DFT results

r2SCAN+U predicts that Ba3CoSb2O9 in P63/mmc has a B/G of 2.46, a longitudinal wave velocity of 5.18 km s⁻¹, a sound velocity v_T (shear mode) of 2.66 km s⁻¹, an average sound speed v_avg of 2.98 km s⁻¹, a Debye temperature of 364 K and a κ_ph,min of 0.98 W m⁻¹ K⁻¹.

r2SCAN gives Rb4Hg3F10 in I4/mmm a B/G of 3.56, a longitudinal wave velocity of 3.39 km s⁻¹, a sound velocity v_T (shear mode) of 1.53 km s⁻¹, an average sound speed v_avg of 1.73 km s⁻¹, a Debye temperature of 192 K and a κ_ph,min of 0.50 W m⁻¹ K⁻¹.